{"compound": "Ru (0001)/LaCrO3 (110) stack", "method": "r2SCAN+rVV10", "shortest distance across [Å]": 2.00, "interface dipole [eV]": 1.06}
{"compound": "In2O3 (100)/Ba4Sb2O (001) stack", "method": "r2SCAN+rVV10", "shortest distance across [Å]": 2.11}